First-principles data

Crystal; Space group; Functional; Result
SrMg6Al2; P4/mmm; optB88-vdW; volume of the conventional unit cell (9 atoms) 220.4 Å³
ScAlN2; R-3m; PET-OMAD-S (machine-learned potential); "cell volume (hexagonal axes) 116.7 Å³; number of formula units Z 3; volume per atom 9.729 Å³"
Cu1 Pd6; R-3; GFN1-xTB (tight binding); "cell volume (hexagonal axes, Z = 3) 324.2 Å³; volume per atom 15.44 Å³"
RbKUF6; P-31c; r2SCAN+U; volume of the unit cell (Z = 2) 396.4 Å³
Fe1 Ru1 Sc1 Ta1; P4mm; SevenNet-l3i5 (machine-learned potential); cell volume (4 atoms) 61.98 Å³
Mo1 W2; C2/m; PBE; "unit cell volume 191.9 Å³; number of atoms in the cell 12"
NaMn2InS4; I-42m; optB88-vdW; "unit cell volume 380.0 Å³; number of atoms in the cell 16"
LiN3; C2/m; r2SCAN+rVV10; "volume of the conventional unit cell 83.28 Å³; number of formula units Z 2"
La4 O3; I4/mmm; r2SCAN; "volume of the unit cell 277.6 Å³; number of atoms in the cell 14"
Mo3 Nb4 Ru2; P-3m1; MACE-MPA-0 (machine-learned potential); unit-cell volume (Z = 1) 146.7 Å³
rutile TiO2; P4_2/mnm; HSE06; "conventional cell volume 61.74 Å³; number of atoms in the cell 6; volume per atom 10.29 Å³"
As4 Ba1 La4 S1; I4/mmm; r2SCAN+rVV10; "cell volume V 601.0 Å³; number of atoms in the cell 20"
Ca1 Cu1 La1; Cmcm; MACE-MPA-0 (machine-learned potential); "volume of the conventional unit cell (Z = 4) 374.5 Å³; volume per atom 31.20 Å³"
Al1 In5 Nb1; P2/m; r2SCAN; "volume of the conventional unit cell 984.1 Å³; number of atoms in the cell 42"
Si1 V2; I4/mcm; HSE03; "unit cell volume (Z = 4) 155.5 Å³; volume per atom 12.96 Å³"
F7 Pd1 Sc1 Zn1; P-1; r2SCAN; unit-cell volume (20 atoms) 241.8 Å³
P2 Pb1 Sn1; R3m; PBE+D3(BJ); "volume of the unit cell (hexagonal axes) 365.9 Å³; number of atoms in the cell 12"
K2 Mg4 Sb2 Sn1; I4/mmm; PBE; unit cell volume (Z = 2) 548.3 Å³
Ba3 Mg1 O4; P4/nmm; r2SCAN+rVV10; "unit-cell volume 287.8 Å³; number of atoms in the cell 16; volume per atom 17.99 Å³"
Ag1 Fe3 Se5; Pc; r2SCAN; "unit cell volume 460.3 Å³; number of formula units Z 2"
Al4 As1 P3; Pmm2; MACE-MPA-0 (machine-learned potential); "cell volume 170.3 Å³; number of formula units Z 1"
PtSSe; R-3m; rev-vdW-DF2; unit cell volume (hexagonal axes, Z = 6) 367.4 Å³
Hf1 Mg2 O6 Zr1; R3; PBE; "unit-cell volume (hexagonal axes) 353.2 Å³; number of formula units Z 3; volume per atom 11.77 Å³"
Co1 Fe1 Pd1 Pt1; Pmmm; PBEsol; cell volume (4 atoms) 52.13 Å³
Mg3 O5 Sn1; C2/m; r2SCAN; "unit cell volume 392.8 Å³; number of formula units Z 4"
C15 TiCo2; Fd-3m; PET-OMat-S (machine-learned potential); "unit-cell volume 293.6 Å³; number of formula units Z 8; volume per atom 12.23 Å³"
Nb1 O8 Sc1 Ta1 Y1; P2; SevenNet-0 (machine-learned potential); "unit cell volume 151.8 Å³; number of formula units Z 1; volume per atom 12.65 Å³"
PtPdGe2Si2; R-3m; PBEsol; cell volume (hexagonal axes, 18 atoms) 305.6 Å³
Mo1 N6 Ti5; P4/mmm; PBEsol; "unit cell volume 112.7 Å³; number of atoms in the cell 12"
Pd6 Sb1 Sn1; P4/mmm; r2SCAN; "volume of the unit cell 129.0 Å³; number of atoms in the cell 8"
As2 Mg1 Na1 Rb1 Zn1; Pmm2; r2SCAN; "unit cell volume 154.6 Å³; number of formula units Z 1"
Rb1 Te4 Tl1 Y2; P-6m2; PET-OMat-S (machine-learned potential); "cell volume V (Z = 1) 293.1 Å³; volume per atom 36.63 Å³"